| formula | space group | functional | E_onset (direct absorption, α = 1/μm) [eV] | computed onset energy in excess of the band gap E_g [eV] | E_onset (direct absorption, α = 10/μm) [eV] | direct optical absorption coefficient α at λ = 589 nm [per μm] | theoretical maximum power conversion efficiency of a 0.5 μm thick solar cell from direct absorption [%] |
|---|---|---|---|---|---|---|---|
| KBaInF6 | P-31c | r2SCAN shifted to the HSE06 gap | 7.63 | 0.14 | 8.31 | 0.00 | 0.0 |
| SrAg₂SiF₈ | P2/m | r2SCAN shifted to the HSE06 gap | 5.50 | 1.42 | 7.49 | 0.00 | 0.0 |
| RbPb₂CeCl₈ | P2/m | r2SCAN+U shifted to the HSE06 gap | 5.52 | 1.40 | 6.42 | 0.00 | 0.0 |
| TlSc(SeO₄)₂ | C2/m | r2SCAN shifted to the HSE06 gap | 5.35 | 0.25 | 6.17 | 0.00 | 0.0 |
| KNpTaO₆ | Imma | r2SCAN shifted to the HSE06 gap | 3.97 | 0.52 | 4.18 | 0.00 | 0.1 |
| Pb₈Cd(BO₃)₆ | R3̄ | r2SCAN shifted to the HSE06 gap | 4.13 | 0.10 | 4.62 | 0.00 | 0.0 |
| Sr₅SnSe₆ | C2/m | r2SCAN+rVV10 shifted to the HSE06 gap | 3.20 | 0.51 | 3.58 | 0.00 | 2.6 |
| Ba₂V₂TeO₁₀ | Pbca | r2SCAN shifted to the HSE06 gap | 4.36 | 0.09 | 4.62 | 0.00 | 0.0 |
| InAlCl₄ | Pnma | r2SCAN+rVV10 shifted to the HSE06 gap | 5.17 | 0.33 | 5.30 | 0.00 | 0.0 |
| RbBiMo2O8 | P21/c | r2SCAN shifted to the HSE06 gap + spin-orbit coupling | 3.80 | 0.00 | 3.84 | 0.00 | 0.3 |
| BaHf(PO₄)₂ | P3̄m1 | r2SCAN shifted to the HSE06 gap | 6.38 | 0.12 | 7.02 | 0.00 | 0.0 |
| Ba(AsF6)2 | P1 | r2SCAN+rVV10 shifted to the HSE06 gap | 8.45 | 0.39 | 8.85 | 0.00 | 0.0 |